## Tb₃In₅S₁₂ [P2₁/m]
r2SCAN meta-GGA results
bulk-to-shear modulus ratio: 2.40
speed of longitudinal sound waves: 4.38 km/s
transverse speed of sound: 2.27 km/s
Debye-averaged speed of sound: 2.54 km/s
Debye temperature: 267 K
theoretical minimum κL: 0.62 W/(m·K)

## MgAg₆Zn₂ [C2/c]
r2SCAN meta-GGA results
dNN(Ag–Zn): 2.69 Å
dNN(Mg–Ag): 2.83 Å

## SrAgGa4 [Cmcm]
r2SCAN meta-GGA results
average Bader volume of Sr: 18.4 Å³
average Bader volume of Ag: 21.5 Å³
average Bader volume of Ga: 20.9 Å³

## Ca₂ThNpAs₄ [P2/m]
r2SCAN+rVV10 results
me*: 2.70 m0

## IrCuIn₄ [P4/mmm]
r2SCAN meta-GGA results
imaginary part of the dielectric constant due to interband transitions at 3 eV: 15
imaginary part of the dielectric constant due to interband transitions at 5 eV: 5.3

## Rb₂CdPb [Cmcm]
r2SCAN meta-GGA results
DOS effective mass md* of the conduction band: 0.65 m0
effective DOS Nc (T = 300 K): 1.3e+19 cm^-3
ΔE to next CB: 0.12 eV
mh*: 1.1 m0
m*_DOS,h: 1.3 m0
effective density of states for holes at T = 300 K: 3.8e+19 cm^-3

## KAuP₂ [C2/c]
HSE06 hybrid DFT results
computed band gap Eg: 0.9 eV

## antiferroelectric potassium cyanide
DFT (PBEsol) results
remark: in the model cell's axes, which needn't be the real crystal's
second-order elastic constant C11: 27.4 GPa
second-order elastic constant C12: 4.0 GPa
second-order elastic constant C13: 19.1 GPa
second-order elastic constant C33: 39.9 GPa
second-order elastic constant C44: 1.9 GPa
second-order elastic constant C66: 4.4 GPa